Mg2C (Fm-3m) | the RPA on formation and cohesion (on r²SCAN's orbitals) | RPA cohesive energy 3.20 eV per atom | RPA formation energy 0.08 eV per atom